Computed values

MoBeB (space group P6_3/mmc, no. 194) / r2SCAN / cell volume (6 atoms): 55.62 Å³
Cu6AlGe (space group P4/mmm, no. 123) / HISS / volume of the conventional unit cell (Z = 1): 99.77 Å³ / volume per atom: 12.47 Å³
Ba3Y2MoO9 (space group P-3m1, no. 164) / HSE06 / unit cell volume: 230.3 Å³ / number of formula units Z: 1
Cs2PtTe2 (space group Immm, no. 71) / r2SCAN+rVV10 / volume of the conventional unit cell: 374.6 Å³ / number of formula units Z: 2 / volume per atom: 37.46 Å³
K3Au2I (space group P4/mmm, no. 123) / r2SCAN / unit cell volume (6 atoms): 201.7 Å³ / volume per atom: 33.61 Å³
CdZnSn2Sb4 (space group Ama2, no. 40) / PBEsol / cell volume: 1048 Å³ / number of atoms in the cell: 32
fluorite-type PbO2 / rSCAN / conventional cell volume: 150.5 Å³ / number of atoms in the cell: 12 / volume per atom: 12.54 Å³
Cd2SiF8 (space group C2/m) / PET-MAD-S 1.6+D3(BJ) (machine-learned potential) / cell volume V (Z = 2): 272.0 Å³ / volume per atom: 12.37 Å³
Sc2(SeO3)(SeO4)(TeO3) (space group P2_1/c, no. 14) / r2SCAN+rVV10 / cell volume V: 865.8 Å³ / number of atoms in the cell: 60
Cs2NiSnCl6 (space group Fm-3m, no. 225) / r2SCAN+rVV10 / volume of the conventional unit cell: 1105 Å³ / number of formula units Z: 4
Li2SiO3 (space group Cmc2_1, no. 36) / PBEsol / unit cell volume (Z = 4): 235.8 Å³
Cd(C4H3O2N2)Cl·H2O (space group P2_1/c, no. 14) / r2SCAN+rVV10 / unit-cell volume (Z = 4): 704.0 Å³ / volume per atom: 11.00 Å³
Ag3ScCl6 (space group R-3, no. 148) / r2SCAN+rVV10 / volume of the unit cell (hexagonal axes): 691.8 Å³ / number of atoms in the cell: 30
La2RuOs3 (space group R-3m, no. 166) / revTPSS / unit-cell volume (hexagonal axes, Z = 3): 337.1 Å³
LiNb2B6 (space group P6/mmm, no. 191) / r2SCAN / cell volume (9 atoms): 80.37 Å³
Y2Ir3Zn (space group R-3m, no. 166) / MACE-MPA-0 (machine-learned potential) / unit cell volume (hexagonal axes): 326.4 Å³ / number of atoms in the cell: 18
Sc2S3 (space group C2/c, no. 15) / SevenNet-0 (machine-learned potential) / volume of the unit cell (20 atoms): 428.7 Å³ / volume per atom: 21.44 Å³
PdP4S5 (space group Pbca, no. 61) / r2SCAN+rVV10 / conventional cell volume: 1988 Å³ / number of formula units Z: 8
WTiS3Se (space group P3m1) / GFN1-xTB (tight binding) (remark: doubtful: it relaxed to a cell whose proportions differ from the given one's by over 8%) / unit-cell volume (Z = 1): 102.6 Å³
Ga2Al3Sb2As3 (space group Cm, no. 8) / PET-OMat-S (machine-learned potential) / cell volume V (20 atoms): 520.1 Å³
Nb2CuZn3Ga2 (space group Fmmm, no. 69) / r2SCAN / unit cell volume (32 atoms): 471.4 Å³
IrIn6O12 (space group R-3, no. 148) / PBEsol / unit-cell volume (hexagonal axes): 699.9 Å³ / number of atoms in the cell: 57
AuO (space group I41/a) / r2SCAN+rVV10 / unit cell volume: 491.8 Å³ / number of formula units Z: 16 / volume per atom: 15.37 Å³
Er4SiTe3 (space group Cmmm) / r2SCAN+rVV10 / unit cell volume: 435.0 Å³ / number of formula units Z: 2